Computed values

r2SCAN+U+rVV10 run on CrSbO₂F₆ in P-1 finished: elastic stiffness constant C45 = -1.9 GPa, elastic stiffness constant C46 = -0.9 GPa, elastic stiffness constant C56 = 3.3 GPa
r2SCAN+rVV10 run on InSbSeS₂ in P2₁/m finished: elastic stiffness constant C44 = 17.0 GPa, elastic stiffness constant C55 = 14.3 GPa, elastic stiffness constant C66 = 8.6 GPa, elastic stiffness constant C15 = -15.7 GPa, elastic stiffness constant C25 = -5.4 GPa, elastic stiffness constant C35 = -3.2 GPa
DFT-r2SCAN run on LiGeBO₄ in I-4 finished: elastic stiffness constant C11 = 176 GPa, elastic stiffness constant C12 = 37.0 GPa, elastic stiffness constant C13 = 76.2 GPa, elastic stiffness constant C33 = 154 GPa, elastic stiffness constant C44 = 79.1 GPa, elastic stiffness constant C66 = 66.0 GPa
r2SCAN+U run on CrHPO₃·2H₂O in P2₁2₁2₁ finished: elastic stiffness constant C11 = 66.3 GPa, elastic stiffness constant C12 = 46.3 GPa, elastic stiffness constant C13 = 40.8 GPa, elastic stiffness constant C22 = 78.4 GPa, elastic stiffness constant C23 = 35.3 GPa, elastic stiffness constant C33 = 53.2 GPa
r2SCAN+rVV10 run on AuTeSe₄ in C2/m (remark: elastically unstable) finished: elastic stiffness constant C11 = 20.5 GPa, elastic stiffness constant C12 = 4.2 GPa, elastic stiffness constant C13 = 8.5 GPa, elastic stiffness constant C22 = 95.6 GPa, elastic stiffness constant C23 = 33.6 GPa, elastic stiffness constant C33 = 35.9 GPa
r2SCAN+rVV10 run on LaAgSe2 in P212121 finished: elastic stiffness constant C11 = 73.2 GPa, elastic stiffness constant C12 = 35.9 GPa, elastic stiffness constant C13 = 46.2 GPa, elastic stiffness constant C22 = 59.6 GPa, elastic stiffness constant C23 = 40.1 GPa, elastic stiffness constant C33 = 87.7 GPa
r2SCAN+U run on Mn₃Fe₄V₆O₂₄ in P-1 finished: elastic stiffness constant C24 = -2.8 GPa, elastic stiffness constant C25 = -6.1 GPa, elastic stiffness constant C26 = 0.0 GPa, elastic stiffness constant C34 = -2.1 GPa, elastic stiffness constant C35 = -5.6 GPa, elastic stiffness constant C36 = -1.7 GPa
DFT-r2SCAN run on La₈Mg₂Zn in C2/m finished: elastic stiffness constant C11 = 61.8 GPa, elastic stiffness constant C12 = 16.3 GPa, elastic stiffness constant C13 = 14.9 GPa, elastic stiffness constant C22 = 57.0 GPa, elastic stiffness constant C23 = 21.1 GPa, elastic stiffness constant C33 = 63.4 GPa
DFT-r2SCAN run on copper nickel tin selenide (Cu₂NiSnSe₄) in C2 finished: elastic stiffness constant C44 = 28.1 GPa, elastic stiffness constant C55 = 23.7 GPa, elastic stiffness constant C66 = 35.2 GPa, elastic stiffness constant C15 = -10.5 GPa, elastic stiffness constant C25 = -0.5 GPa, elastic stiffness constant C35 = 11.8 GPa
DFT-r2SCAN run on Sc8PtCu2 in C2/m finished: elastic stiffness constant C44 = 52.4 GPa, elastic stiffness constant C55 = 19.1 GPa, elastic stiffness constant C66 = 52.9 GPa, elastic stiffness constant C15 = -6.3 GPa, elastic stiffness constant C25 = -1.3 GPa, elastic stiffness constant C35 = -5.7 GPa
r2SCAN+rVV10 run on BaSrMgAsP in Cmc2₁ finished: elastic stiffness constant C11 = 94.4 GPa, elastic stiffness constant C12 = 30.5 GPa, elastic stiffness constant C13 = 26.1 GPa, elastic stiffness constant C22 = 76.9 GPa, elastic stiffness constant C23 = 29.6 GPa, elastic stiffness constant C33 = 58.7 GPa
r2SCAN+rVV10 run on C₂₂H₃₄N₂Ni₂O₂₀ in P-1 finished: elastic stiffness constant C45 = -3.4 GPa, elastic stiffness constant C46 = 3.4 GPa, elastic stiffness constant C56 = -0.2 GPa
DFT-r2SCAN run on MnRh₂Pt in P4/mmm finished: elastic stiffness constant C11 = 331 GPa, elastic stiffness constant C12 = 156 GPa, elastic stiffness constant C13 = 177 GPa, elastic stiffness constant C33 = 314 GPa, elastic stiffness constant C44 = 155 GPa, elastic stiffness constant C66 = 135 GPa
r2SCAN+rVV10 run on HgGaCl₄ in P-1 finished: elastic stiffness constant C44 = 6.9 GPa, elastic stiffness constant C55 = 7.5 GPa, elastic stiffness constant C66 = 8.2 GPa, elastic stiffness constant C14 = -0.7 GPa, elastic stiffness constant C15 = 1.3 GPa, elastic stiffness constant C16 = 0.9 GPa
r2SCAN+U run on Mg₂ZnNiO₄ in P2/m finished: elastic stiffness constant C46 = -17.1 GPa
DFT-r2SCAN run on Ca₃Al₂Si₂ in Immm finished: elastic stiffness constant C11 = 139 GPa, elastic stiffness constant C12 = 20.2 GPa, elastic stiffness constant C13 = 28.3 GPa, elastic stiffness constant C22 = 82.0 GPa, elastic stiffness constant C23 = 24.9 GPa, elastic stiffness constant C33 = 119 GPa
DFT-r2SCAN run on MnPd₂Pt₈ in C2/m finished: elastic stiffness constant C11 = 325 GPa, elastic stiffness constant C12 = 209 GPa, elastic stiffness constant C13 = 173 GPa, elastic stiffness constant C22 = 311 GPa, elastic stiffness constant C23 = 204 GPa, elastic stiffness constant C33 = 329 GPa
DFT-r2SCAN run on GeS2 in I-42d finished: elastic stiffness constant C11 = 45.5 GPa, elastic stiffness constant C12 = -0.7 GPa, elastic stiffness constant C13 = 24.7 GPa, elastic stiffness constant C33 = 44.7 GPa, elastic stiffness constant C44 = 28.1 GPa, elastic stiffness constant C66 = 12.5 GPa
r2SCAN+U run on Mn₃O₂(BO₃) in P2/m finished: elastic stiffness constant C44 = 22.0 GPa, elastic stiffness constant C55 = 71.3 GPa, elastic stiffness constant C66 = 31.2 GPa, elastic stiffness constant C15 = 6.6 GPa, elastic stiffness constant C25 = 4.1 GPa, elastic stiffness constant C35 = 9.0 GPa
DFT-r2SCAN run on Ni₅Si in Cmmm finished: elastic stiffness constant C44 = 142 GPa, elastic stiffness constant C55 = 133 GPa, elastic stiffness constant C66 = 141 GPa
DFT-r2SCAN run on CaMgIn4S8 in R3m finished: elastic stiffness constant C11 = 101 GPa, elastic stiffness constant C12 = 57.1 GPa, elastic stiffness constant C13 = 47.7 GPa, elastic stiffness constant C33 = 96.7 GPa, elastic stiffness constant C44 = 14.6 GPa, elastic stiffness constant C14 = 10.2 GPa
DFT-r2SCAN run on Mn₂Pd₄InSb in R-3m finished: elastic stiffness constant C11 = 205 GPa, elastic stiffness constant C12 = 111 GPa, elastic stiffness constant C13 = 90.4 GPa, elastic stiffness constant C33 = 224 GPa, elastic stiffness constant C44 = 26.4 GPa, elastic stiffness constant C14 = -27.6 GPa
r2SCAN+rVV10 run on La₆SiP₂Se₃ in C2/m finished: elastic stiffness constant C46 = -10.0 GPa
r2SCAN+rVV10 run on Ag5SbTe4 in C2/m finished: elastic stiffness constant C11 = 79.4 GPa, elastic stiffness constant C12 = 54.8 GPa, elastic stiffness constant C13 = 49.1 GPa, elastic stiffness constant C22 = 85.0 GPa, elastic stiffness constant C23 = 34.0 GPa, elastic stiffness constant C33 = 54.7 GPa